Calculated properties

1. Cu<sub>2</sub>SiTe<sub>3</sub> (space group Imm2): r2SCAN, intrinsic part, bands filled at 300 K SHC for spin along the spin-current direction (r2SCAN) 129 ħ/e S/cm, spin Hall conductivity (r2SCAN) 118 ħ/e S/cm